Simulation summary

P-type transport in Tl2BeF4 (thallium fluoroberyllate) (space group Pnma, no. 62) was studied in HSE06+SOC (remark: The holes are so heavy that they may hop rather than move in bands, which the calculation assumes), where its thermopower at room temperature for a doping level of 1e+18 cm⁻³ equals 751 μV K⁻¹, its thermopower at room temperature for a doping level of 1e+19 cm⁻³ equals 553 μV K⁻¹, its thermopower at room temperature for a doping level of 1e+20 cm⁻³ equals 354 μV K⁻¹ and its thermopower at room temperature for a doping level of 1e+21 cm⁻³ equals 158 μV K⁻¹. Within PET-OMat-S (machine-learned potential), wolframite-type nickel molybdate (space group P2/c, no. 13) (uniaxial strain ε = -1.2% along [100]) (remark: not the ground state) is found to have a mean atomic volume of 10.9 A^3/atom. Within vdW-DF-cx, FeSi-type osmium monosilicide (space group P213, no. 198) is found to have a ΔE_f of -0.36 eV atom⁻¹. When OsSi (P213) is measured, the formation enthalpy is -65.2 kJ/mol (298 K). Within r²SCAN+rVV10, SnSe (tin monoselenide) (space group Cmc21, no. 36) is found to have a crystallographic density D_x of 6.026 g/cm³, a mean nearest-neighbour (NN) spacing of 2.732 Å, a cell parameter a of 4.190 Å, a unit cell dimension b of 11.73 Å, a c-axis length of 4.434 Å and an avg. NN distance at the Sn site (4 neighbors) of 2.922 Å. In experiments on SnSe (Pnma), the density is 6.18 g/cm³ (theoretical (fully dense) density). Within r²SCAN+U, Bi2FeAlO6 (space group R3, no. 146) (at 300 kelvin) is found to have a 100 × F_cubic/F_harmonic at classical thermal displacements of 13, a Γ_4ph as a percentage of Γ_total for heat-carrying phonons of 13 and a coherences' conductivity κ_C as a percentage of total lattice thermal conductivity of 15. Li2GeVO5 (space group P4/nmm, no. 129) was studied in r²SCAN+U and HSE06, where its static relative permittivity equals 14.8. Within r²SCAN+rVV10 shifted to the HSE06 gap, Rb2ReBr4F2 (space group C2/m, no. 12) is found to have a long-wavelength limit of the optical refractive index n_∞ of 1.81, an optical dielectric constant of 3.29, a refractive index n (λ = 589 nm) of 1.87, a long-wavelength birefringence of 0.209, a birefringence Δn at 589 nm of 0.253 and an Abbe number V_d of 18. Within DFT (PBEsol), Al3GaP2As2 (space group Amm2) (+0.8% uniaxial strain along [100]) is found to have a lowest Γ-point phonon frequency excluding acoustic modes (imaginary reported as negative) of 73.04 1/cm.